DFT results

* Hf4CuZnGa2 (space group R-3m): SevenNet-0 (machine-learned potential) cell volume V (hexagonal axes) 427.6 Å³, number of atoms in the cell 24, volume per atom 17.82 Å³